| compound | symmetry | method | remark | alloy formation enthalpy from the Ima2 parent compounds SiPBr and GePBr [meV atom⁻¹] |
|---|---|---|---|---|
| ordered Si0.25Ge0.75PBr | C2, No. 5 | GGA-PBE | doubtful: it includes the strain energy of another functional's geometry | -12.84 |